Calculations on tetragonal ThNi₂Si₂ (I4/mmm, tetragonal) (compare: structure) with LDA yield a DFT-LDA bandgap E_g of 0.00 eV.